DFT results

r2SCAN, harmonic predicts that Ba<sub>2</sub>H<sub>3</sub>I (P-3m1) (element: H) has a root-mean-square displacement of H along one axis at 298 K by r2SCAN of 0.188 Å.
DFT-HSE06 gives B2 TiRu (+2.25% [110]/[001] shear strain) a computed band gap of 0.00 eV. When unstrained TiRu (B2, Pm-3m) is measured, the band gap is 0 eV (a metal, no gap).